Q: What does r²SCAN give for hexagonal RbHfZr4O2N4 (P-6m2)?
A: The M_tot is 0.00 μB per formula unit.

Q: What does r2SCAN+rVV10 give for SnS2 (I-42d)?
A: The total magnetic moment per formula unit is 0.00 μB.

Q: What does r2SCAN+rVV10 give for Cs2LiLuBr6 (Fm-3m)?
A: The total magnetic moment is 0.00 μB per formula unit.

Q: What does r2SCAN+U give for orthorhombic LiNiMn3F12 (Fdd2) (remark: the magnetic order is undecided)?
A: The magnetic moment is 14.00 μB/formula unit.

Q: What does r²SCAN give for tetragonal MnFe3 (P4/mmm) (remark: other calculations of this phase find no net moment)?
A: The total spin moment per formula unit is 7.57 μB.

Task: estimate the r²SCAN result for double perovskite La2CuIrO6 (P21/c).
Answer: net moment per formula unit 2.0 μB

Task: estimate the r²SCAN result for hexagonal Hf3Co2Ni3 (P-62m).
Answer: total spin moment 0.00 μB per formula unit

Task: estimate the r2SCAN+rVV10 result for Eu8Bi4H2O (I4/mmm).
Answer: total spin moment per formula unit 56.00 μB

Task: estimate the r²SCAN result for tetragonal Sr2CoFeO6 (I4/mmm).
Answer: net moment per formula unit 6.35 μB

Task: estimate the r²SCAN result for orthorhombic LiGd4CuO8 (Cmmm).
Answer: net moment 0.00 μB/formula unit

Task: estimate the r²SCAN result for orthorhombic Cr3Co3B8 (Pmm2).
Answer: magnetic moment per formula unit 0.36 μB

Q: What does r²SCAN give for rhombohedral Cs4Mn3ZnF12 (R-3m) (remark: another spin order may be lower)?
A: The M_tot is 5.0 μB per formula unit.

Task: estimate the r2SCAN+rVV10 result for rock-salt CoO.
Answer: net moment per formula unit 0.00 μB

Task: estimate the r²SCAN result for Ti6TaCo5 (Immm).
Answer: net magnetic moment 2.72 μB per formula unit

Q: What does r²SCAN give for triclinic Ga6B (P-1)?
A: The net magnetic moment is 0.00 μB/formula unit.

Q: What does HSE06+D3 give for CaLu2Se4 (R-3m)?
A: The total magnetic moment per formula unit is 0.00 Bohr magnetons.

Q: What does r²SCAN give for tetragonal ZrMn4As2 (P42/mnm)?
A: The magnetic moment is 0.00 μB/formula unit.

Task: estimate the r²SCAN result for tetragonal FeZr2Ga2 (P4/mbm) (remark: another spin order may be lower).
Answer: total spin moment 1.63 μB per formula unit

Q: What does HSE03 give for tetragonal VF2 (P42/mnm) (remark: other calculations of this phase find no net moment)?
A: The total magnetic moment is 3.0 μB per formula unit.

Task: estimate the vdW-DF3-opt2 result for monoclinic ZrMo2O8 (C2/m).
Answer: magnetic moment 0.00 μB/formula unit

Task: estimate the r²SCAN result for rhombohedral K2Au3Te3 (R32).
Answer: total spin moment 0.00 μB per formula unit

Q: What does r2SCAN+D4 give for hexagonal HCl (P63/m)?
A: The magnetic moment per formula unit is 0.00 μB.

Task: estimate the r2SCAN+rVV10 result for orthorhombic TaNi5PoSe (Cmcm).
Answer: magnetic moment per formula unit 0.00 μB

Task: estimate the r²SCAN result for monoclinic Cu4Zn3 (C2/m).
Answer: total magnetic moment 0.00 μB/formula unit

Task: estimate the r2SCAN+rVV10 result for monoclinic W2As3 (C2/m).
Answer: M_tot 0.00 μB per formula unit

Q: What does r²SCAN give for hexagonal CaNb2S6 (P-62m)?
A: The magnetic moment is 0.00 μB/formula unit.

Q: What does r2SCANh give for VBe8Si7As12P4 (P1)?
A: The total spin moment per formula unit is 0.00 μB.

Task: estimate the r²SCAN result for hexagonal Ti4AlC3 (P63/mmc).
Answer: total magnetic moment per formula unit 0.00 Bohr magnetons

Task: estimate the PBE+U result for orthorhombic LiAgV2F8 (Cmcm) (remark: another spin order may be lower).
Answer: magnetic moment per formula unit 4.00 μB

Task: estimate the PBE+U result for monoclinic RbNiGe3O8 (C2).
Answer: magnetic moment 0.00 μB per formula unit

Q: What does r2SCAN+rVV10 give for trigonal MnTi2S6 (P-3m1) (remark: the magnetic order is undecided)?
A: The total magnetic moment per formula unit is 3.00 μB.

Q: What does SOGGA give for trigonal BaMo2O6 (P-31m) (remark: another spin order may be lower)?
A: The M_tot is 1.91 μB per formula unit.